SnEt3(NMe2), 350 °C by B3LYP-D3(BJ) saddle energies with OrbMol vibrations in transition-state theory and a hole-coating simulation -> log10 of the dose required to coat the hole (Pa·s) 1.56, log₁₀ of the slower surface's fractional coverage θ_slow -2.49
SiHMe2(NMe2), 150 °C by B3LYP-D3(BJ) saddle energies with OrbMol vibrations in transition-state theory and a hole-coating simulation -> log10 of the dose required to coat the hole (Pa·s) 4.64, log₁₀ of the slower surface's fractional coverage θ_slow -8.94